Computed values

Formula  Symmetry  Method  Remark  Result
antiperovskite Ba3SnO  -  DFT (r2SCAN)  -  total magnetization per formula unit 0.00 μ_B
In3AlAs4 (indium aluminum arsenide)  Amm2, No. 38  hybrid DFT (HSE06)  -  magnetic moment per formula unit 0.00 μB
CuSeS3  P21  r²SCAN+rVV10  -  net moment 0.00 μB/formula unit
Y3RuGe2 (yttrium ruthenium germanide)  Pnma, No. 62  DFT-PBEsol  -  magnetic moment 0.00 μB/formula unit
PtZrSe4 (platinum zirconium selenide)  P-3m1, No. 164  r²SCAN+rVV10  -  magnetic moment per formula unit 0.00 μB
CdZn7In8P8S8  P1, No. 1  hybrid DFT (HSE06)  -  magnetic moment 0.00 μB per formula unit
SiSe2 (silicon diselenide)  I-42d, No. 122  r²SCAN+rVV10  -  total magnetic moment 0.00 μB per formula unit
MoMn8Ni9Al18  C2/m  DFT (r2SCAN)  -  magnetic moment per formula unit 23.98 μB
Ti-Pd-Co-Ga compound TiPdCoGa  F-43m, No. 216  r²SCAN+SOC  other calculations of this phase find no net moment  magnetic moment 1.87 μB/formula unit
chalcopyrite silver aluminum diselenide  -  DFT (r2SCAN)  -  net moment per formula unit 0.00 μB
LuUF8 (lutetium uranium fluoride)  P-4, No. 81  r²SCAN+U  the magnetic order is undecided  net moment per formula unit 1.0 μB
Bi2MnFeO6 (bismuth manganese iron oxide)  P4/mmm, No. 123  DFT-PBE  another spin order may be lower  magnetic moment 6.51 μB/formula unit
pyrite-type rhodium diselenide  -  AM05  -  total magnetization per formula unit 0.00 μ_B
BaCoGe (barium cobalt germanide)  C2/m, No. 12  DFT (r2SCAN)  -  total magnetic moment 0.00 μB/formula unit
Ti-Fe-Ni compound Ti8FeNi3  P4/mmm, No. 123  DFT (r2SCAN)  -  net moment per formula unit 0.00 μB
CaY3Si4 (calcium yttrium silicide)  Pmmn, No. 59  DFT (r2SCAN)  -  total magnetic moment per formula unit 0.00 μB
C18H10BrFNNiS10  P1, No. 1  r²SCAN+rVV10  -  total magnetization per formula unit 0.00 μ_B
Co-Au-Sn compound Co3Au3Sn2  Pm, No. 6  DFT-PBEsol  -  magnetic moment 0.00 μB per formula unit
Mn2FeNiB4 (manganese iron nickel boride)  P-1, No. 2  DFT (r2SCAN)  -  net magnetic moment 0.00 μB/formula unit
Nd2O2S (neodymium oxysulfide)  P-3m1, No. 164  DFT-PBE  other calculations of this phase find no net moment  total magnetic moment per formula unit 6.0 μB
SrCuScS3 (strontium copper scandium sulfide)  Cmcm, No. 63  DFT (r2SCAN)  -  magnetic moment 0.00 μB per formula unit
RbGeBr3 (rubidium germanium bromide)  Cc, No. 9  r²SCAN+rVV10  -  total magnetic moment per formula unit 0.00 μB
HfNb4SnC4 (hafnium niobium tin carbide)  R3m, No. 160  DFT-PBEsol  -  total magnetic moment 0.00 μB/formula unit
Rb4La4Ta7TcO28  Cm, No. 8  r²SCANh  -  net moment 0.00 μB/formula unit
Be2CON2  P63/mmc  r²SCAN+rVV10  -  magnetic moment per formula unit 0.00 μB
Co3Ni2Pd  C2/m  DFT (r2SCAN)  -  net moment 7.40 μB/formula unit
FeCo2NiB2  Cm  DFT-PBEsol  another spin order may be lower  magnetic moment 3.7 μB per formula unit
Sr2ZrRuO6 (strontium zirconium ruthenium oxide)  C2/m, No. 12  DFT-PBEsol  another spin order may be lower  total magnetic moment 2.00 μB/formula unit
Li-Zn-Pb compound Li6ZnPb  R-3m, No. 166  r²SCAN+rVV10  -  total magnetic moment per formula unit 0.00 μB
FeCoIr6  P4/mmm  DFT (r2SCAN)  -  net moment per formula unit 0.00 μB
Co-Mn-Al-Ga compound Co8Mn3AlGa4  Pm-3m, No. 221  DFT (r2SCAN)  another spin order may be lower  magnetic moment 14.74 μB per formula unit
Hf-Fe-Ru compound HfFeRu2  Fm-3m, No. 225  DFT (r2SCAN)  -  magnetic moment 4.27 μB/formula unit